HSE06+D3 predicts that orthorhombic C<sub>10</sub>H<sub>4</sub>F<sub>2</sub>O<sub>2</sub>Se in Pnma has a B<sub>0</sub> of 11 GPa. PET-OMAD-S (machine-learned potential) gives tetragonal Au1 Br2 Cs1 I1 in I4/mmm a B<sub>0</sub> of 13 GPa. DFT (r2SCAN) predicts that rhombohedral B1 N4 P1 Si1 in R3 has a B<sub>0</sub> of 222 GPa. DFT (r2SCAN) predicts that hexagonal Cu1 La1 Pd1 in P-6m2 has a B<sub>0</sub> of 82 GPa. DFT (r2SCAN) predicts that tetragonal Ca1 Ga2 Ir1 Ni1 in I-4m2 has a B<sub>0</sub> of 102 GPa. r2SCAN+rVV10 predicts that tetragonal La4 Sb2 Te1 in I-42d has a B<sub>0</sub> of 61 GPa. DFT (r2SCAN) predicts that orthorhombic Ni3 Ti2 in Cmcm has a B<sub>0</sub> of 181 GPa. r2SCAN+U+rVV10 gives monoclinic C<sub>4</sub>H<sub>6</sub>Mn<sub>2</sub>O<sub>6</sub> in P2<sub>1</sub>/c a B<sub>0</sub> of 41 GPa.